[PBEsol] La₂Ni₂O₅ in C2/c (remark: other calculations of this phase find no net moment): total spin moment = 1.24 μB per formula unit
[r2SCAN] Zr₂N₂S in P6₃/mmc: total spin moment = 0.00 μB per formula unit
[r2SCAN] ZnS2O6F2 in I-4: total spin moment = 0.00 μB per formula unit
[r2SCAN] Mg₃AsN in I4/mcm: total spin moment = 0.00 μB per formula unit
[r2SCAN+rVV10] K₄Ac₃NpS₈ in R-3m: total spin moment = 4.0 μB per formula unit
[r2SCAN+rVV10] CuN₃ in I4₁/amd: total spin moment = 0.00 μB per formula unit
[r2SCAN+rVV10] YAgHfTe₄ in P2/m: total spin moment = 0.00 μB per formula unit
[r2SCAN] Nb₃Ir₅ in P4/mmm: total spin moment = 0.00 μB per formula unit
[OFR2] BaYFe₂O₅ in P4/mmm (remark: not the ground state): total spin moment = 8.07 μB per formula unit
[r2SCAN] Cu3ScO3 in P63/mcm: total spin moment = 0.00 μB per formula unit
[MVS] Fe₅Si in P-62m (remark: another spin order may be lower): total spin moment = 12.33 μB per formula unit
[r2SCAN] La₃V₄O₁₂ in P2₁/m: total spin moment = 0.00 μB per formula unit